Calculated properties

VCrIr6 in #187 by r²SCAN -> largest local spin moment inside an integration sphere 1.94 Bohr magnetons
MgTi2CoIr2Al2 in #115 by r²SCAN -> NN Co–Al separation 2.61 Å, NN Ir–Al separation 2.61 Å, NN Ti–Co separation 2.61 Å, NN Ti–Ir separation 2.61 Å, NN Mg–Ti separation 2.69 Å
Fr4Cu3F10 in #12 by r²SCAN -> magnetisation μ0M 0.11 T
Hg2ZnTe3 in #9 by r2SCAN+rVV10 -> volumetric mass density 7.28 g/cm3, energy above the lowest-energy combination of other phases 5 meV atom⁻¹, atomization energy per atom 2.06 eV/atom
K2AgNbS4 in #70, hole transport by HSE06 + SOC -> thermopower at 600 K for a doping level of 1e+18 cm⁻³ 699 μV/K, thermopower at 600 K for a doping level of 1e+19 cm⁻³ 501 μV/K, thermopower at 600 K for a doping level of 1e+20 cm⁻³ 306 μV/K, thermopower at 600 K for a doping level of 1e+21 cm⁻³ 133 μV/K
NaUO2Cl2 in Amm2 by HSE -> calculated band gap 3.73 eV
Rb2K5O2Br3 in #139 by r2SCAN+rVV10 -> energy spacing of the two uppermost valence bands 0.00 eV
HfCoAl in P-62m by r²SCAN -> reflectance at a wavelength of 450 nm 53 %, reflectance at a wavelength of 550 nm 58 %, reflectance at a wavelength of 633 nm 56 %, reflectance at a wavelength of 650 nm 55 %
SbIn3Se6 in #11 by SevenNet-l3i5+D3(BJ) (machine-learned potential) -> lowest optical-branch frequency at the BZ center (negative for an imaginary mode) 24.12 cm^-1
amorphous Si40Al31Hf29 oxynitride with 13% N by r2SCAN+rVV10 (remark: a learned potential made the glass; this method failed its lab check; its conductivities tend to be low) -> κAF at 600 K 0.971 W/m-K
La4AsNSe2 in #10 by r2SCAN+rVV10 -> σ_abs/V for a small spherical nanoparticle in water at λ = 400–700 nm 8.0 μm²/μm³, σ_abs/V for a small spherical nanoparticle in water at λ = 700–1350 nm 19 μm²/μm³
K2AgGaF6 in #225 by r²SCAN -> Ga 4p electron count per atom (filled states) 0.5, barycentre of the filled part of the Ga 4p band referenced to the valence band edge Ev -5.45 eV, F 2p electron count per atom (filled states) 5.7, barycentre of the filled part of the F 2p band referenced to the valence band edge Ev -4.01 eV
Ag2MgSiSe4 in I-42m by r2SCAN+rVV10 -> ΔEf -0.57 eV/atom
alpha-manganese(II) sulfide by r²SCAN -> average atomic basin volume of manganese from Bader analysis 11.2 Å³, average atomic basin volume of sulfur from Bader analysis 23.3 Å³
TaNbIn in #107 by r²SCAN -> interband ε2 at 3 eV 17, interband ε2 at 5 eV 14
C4H4CuN3O3 in #62 by r2SCAN+rVV10 -> E_above_hull 481 meV atom⁻¹, atomization energy per atom 4.61 eV/atom, volumetric mass density 2.27 g/cm3
Ir2Pt in Cmcm by r2SCAN+rVV10 -> ΔEf 0.08 eV/atom
NaFeAs in P4/nmm by r²SCAN -> EFG tensor eigenvalue Vzz for As -1.54 ×10²¹ V/m², ηQ(As) 0.23, magnitude of the As quadrupole coupling constant 11.6 MHz, highest NQR transition frequency for As 5.86 MHz
Y3AsSe2 in #71 by r²SCAN (remark: metallic, and in good metals electrons carry most of the heat) -> bulk modulus divided by modulus of rigidity 1.69, longitudinal elastic wave velocity (vl) 5.05 km/s, speed of sound (transverse waves) 2.90 km/s, average sound velocity 3.22 km/s, TD 332 K, lower limit of lattice thermal conductivity 0.72 W/m-K
YRu2Ge2 in #139, neutral Ru monovacancy (VRu), at the Ru-rich extreme by r²SCAN -> unrelaxed defect formation energy 1.72 eV, net magnetic moment change Δμ 0.0 Bohr magnetons
Ga2TeSe2 in #9 by r2SCAN+rVV10 -> Ga-projected ⟨ωph⟩ 170 cm^-1, Te-projected ⟨ωph⟩ 114 cm^-1, Se-projected ⟨ωph⟩ 142 cm^-1
RhNiCu2Al4 in #38, neutral Al monovacancy (VAl) (site 2 of 2), 32-atom cell, chemical potentials of the pure elements by DFT-LDA (remark: doubtful: it includes the strain energy of another functional's geometry) -> ΔEf 2.45 eV
glassy SnO2-SiO2-Ga2O3 (30 mol% SiO2 and 11.1 mol% Ga2O3, balance SnO2) by r²SCAN (remark: a learned potential made the glass) -> static relative permittivity εr 10.530
Cs2TlVI6 in #12 by r2SCAN+U+rVV10 -> magnetic moment 0.00 μB/atom
Hf6CrGa2 in #189 by r²SCAN -> EFG tensor eigenvalue Vzz for Cr 5.44 ×10²¹ V/m², ηQ(Cr) 0.04, magnitude of the Cr quadrupole coupling constant 19.7 MHz, highest NQR transition frequency for Cr 9.86 MHz, EFG tensor eigenvalue Vzz for Ga 9.16 ×10²¹ V/m², ηQ(Ga) 0.03
Cu(OH)F in P21/c by r2SCAN+rVV10 -> Cu-projected ⟨ωph⟩ 208 cm^-1, O-projected ⟨ωph⟩ 499 cm^-1, H-projected ⟨ωph⟩ 1667 cm^-1, F-projected ⟨ωph⟩ 257 cm^-1
C5H6Br2N2 in #64 by r2SCAN+rVV10 shifted to the HSE06 gap -> refractive index for 589 nm light polarised parallel to the a-axis 1.58, refractive index at 589 nm for light polarized along b 2.08, RI at 589 nm (along c) 1.95
Ba8P4OF2 in #139 by r2SCAN+rVV10 -> volumetric mass density 4.73 g/cm3
WMoCoAl in #216 by MACE-MPA-0 (machine-learned potential) -> lowest optical-branch frequency at the BZ center (negative for an imaginary mode) 115.5 cm^-1
AgCu2ThCl8 in #2 by r2SCAN+rVV10 -> valence-band separation Ev1 − Ev2 within the VBM spin channel 0.04 eV
BaAgAu4Sn2 in #166 by r²SCAN -> compression modulus 64 GPa
Sc2CF2 in #164 by r2SCAN+rVV10 -> average self-force constant of Sc 211 N/m, average self-force constant of C 218 N/m, average self-force constant of F 103 N/m